With N12, we obtain for the barium aluminum lead oxide BaAl2PbO6 in R-3, rhombohedral a cell volume (hexagonal axes, 30 atoms) of 437.5 Å³.
With DFT (r2SCAN), we obtain for Ga6AsSb5 in Cm a unit cell volume (Z = 2) of 666.9 Å³ and a volume per atom of 27.79 Å³.
With WC, we obtain for Ba2CuO4 in I4/mmm a conventional cell volume of 206.0 Å³ and a number of formula units Z of 2.
Calculations on Ge3Sn2SiN8 in Pm with MACE-MPA-0 (machine-learned potential) yield a cell volume (14 atoms) of 191.5 Å³ and a volume per atom of 13.68 Å³.
With DFT-PBEsol, we obtain for the Ag-Li-La-Bi compound AgLi2LaBi2 in P-3m1, trigonal a unit-cell volume (Z = 1) of 139.4 Å³.
With MACE-MPA-0 (machine-learned potential), we obtain for BaPtO3 (barium platinate) in P6_322, hexagonal a unit cell volume (10 atoms) of 180.0 Å³.
Calculations on Lu5BiPtSn5O21 in P-3m1, trigonal with DFT (r2SCAN) yield a cell volume (66 atoms) of 823.7 Å³ and a volume per atom of 12.48 Å³.
Calculations on Mo2MnS2Se4 in P3m1, trigonal with rVV10 (remark: not the ground state) yield a volume of the conventional unit cell of 182.9 Å³ and a number of atoms in the cell of 9.